crystal & space group & theory & result \\
\hline
LiSr2CuH6 & Fm-3m & r²SCAN+rVV10 & E$_f$ -0.51 eV/atom \\
zirconium(IV) bromide & #139 & r²SCAN+rVV10 & cell volume per atom 31.2 Å³/atom \\